Sn2ZnLa5 (I4/mcm); DFT-r2SCAN; field gradient Vzz (Zn): 2.91 ×10²¹ V/m²; field gradient's asymmetry (Zn): 0.00; quadrupole coupling size (Zn): 8.58 MHz; highest NQR line (Zn): 2.58 MHz; field gradient Vzz (Sn): 10.0 ×10²¹ V/m²; field gradient's asymmetry (Sn): 0.99
WAmFeNaO6 (P21); r2SCAN+U; field gradient Vzz (W): -10.6 ×10²¹ V/m²; field gradient's asymmetry (W): 0.08